formula, case, theory, remark, result
sodium monophosphide, "(001)-cut slab, thickness ~10 Å, Li replacing the outermost Na atoms", vdW-DF, -, calculated smallest direct gap 1.520 eV
"Ge–Sb–Se–S glass (20 at.% Ge, 26 at.% Sb, 5 at.% Se and 49 at.% S)", -, r2SCAN+rVV10, a learned potential made the glass, harmonic heat capacity (500 K) 0.367 J/(g K); harmonic heat capacity (600 K) 0.371 J/(g K)